Computed values

| compound | symmetry | theory | zero-frequency birefringence at the independent-particle level | static refractive index in the independent-particle approximation |
|---|---|---|---|---|
| dolomite-type BaTi(BO3)2 | R-3 | r²SCAN with independent particles and HSE06's gap, at long wavelengths | 0.113 | 1.88 |
| LaTcO5 | I41/amd | r²SCAN with independent particles and HSE06's gap, at long wavelengths | 0.098 | 2.07 |
| Mg3Cr2O7 | Cmc21 | r²SCAN+U with independent particles and r²SCAN+U's gap, at long wavelengths | 0.316 | 2.69 |